First-principles data

| Crystal | Space group | Theory | Specific heat at 300 K [J/(g K)] |
|---|---|---|---|
| WCoCa2O6 | P2_1/c, #14 | r2SCAN+U | 0.476 |
| GaY3O6 | Cmc2_1, #36 | r2SCAN meta-GGA | 0.461 |